Computed values

PET-OMat-S (machine-learned potential) run on CuGdSi (space group P4/nmm, tetragonal) finished: unit cell volume = 112.9 Å³, number of formula units Z = 2